Task: estimate the PBEsol+DMFT result for ZrNi₄Ag [F-43m, No. 216].
Answer: electronic specific heat coefficient Cel/T 14.046 mJ/(mol K²)

Q: What does r2SCAN meta-GGA give for La3AsO3 [C2/m]?
A: The heat capacity at 50 K and constant volume is 46.9 J/(mol K), the heat capacity at 100 K and constant volume is 95.2 J/(mol K), the heat capacity at 200 K and constant volume is 140.0 J/(mol K), the heat capacity at 298 K and constant volume is 156.1 J/(mol K), the heat capacity at 600 K and constant volume is 169.4 J/(mol K) and the heat capacity at 1000 K and constant volume is 172.9 J/(mol K).